Simulation summary

The 121Sb Mössbauer spectrum of La2RuRh3Sb4 [P-4m2] was studied in DFT (r2SCAN), where its mean isomer shift against InSb equals 1.77 mm/s.

Within DFT (r2SCAN), the Mössbauer signal from 121Sb nuclei in tetragonal EuPd$_2$Sb$_2$ (europium palladium antimonide) [P4/nmm, No. 129] is found to have a mean isomer shift against InSb of 0.42 mm/s.

Within r2SCAN+rVV10, the Mössbauer signal from 121Sb nuclei in orthorhombic InSb$_3$ (indium antimonide) [Cmcm, No. 63] is found to have a mean isomer shift against InSb of -1.84 mm/s.